When TlAuPaTe4 (space group P2_1/m) is calculated with r²SCAN+rVV10, the n(Pa 5f) per atom summed over filled states is 1.8, the EF-referenced center of mass of the occupied Pa 5f partial DOS is -1.50 eV, the n(Te 5s) per atom summed over filled states is 1.7, the EF-referenced center of mass of the occupied Te 5s partial DOS is -11.46 eV, the n(Te 5p) per atom summed over filled states is 4.2 and the EF-referenced center of mass of the occupied Te 5p partial DOS is -2.98 eV.